VWGe4 (C2/m, #12); PET-OMAD-S (machine-learned potential); cell volume V: 175.1 Å³; number of atoms in the cell: 12
PrPt (Pnma, #62); DFT-PBE; cell volume V (8 atoms): 199.0 Å³
Y3Au2Ga (P4/mmm); DFT-HSE06; cell volume V (Z = 1): 138.9 Å³
SrCa4O5 (C2/m); r2SCAN0; cell volume V: 286.2 Å³; number of formula units Z: 2